* SnPbSi6 (space group P-42m): r2SCAN meta-GGA frequency of the lowest Γ-point optical mode (negative values denote imaginary frequencies) 63.66 cm-1, average linear thermal expansion coefficient at 300 K 3.762 ×10⁻⁶ K⁻¹, Grüneisen constant γ at 300 K 0.563, CP(T = 300 K) 171.12 J/(mol K), S_298.15 209.20 J/(mol K)